First-principles data

[rev-vdW-DF2] InTe3 (P-3m1): volume of the conventional unit cell (Z = 2) = 285.6 Å³
[HSEsol+SOC] A15 PtTi3: cell volume = 122.6 Å³, number of formula units Z = 2
[r2SCAN meta-GGA] W6Fe6C (Fd-3m): unit cell volume = 1337 Å³, number of atoms in the cell = 104
[PET-OMAD-S (machine-learned potential)] LaZn (R-3m): unit-cell volume (hexagonal axes, 6 atoms) = 149.2 Å³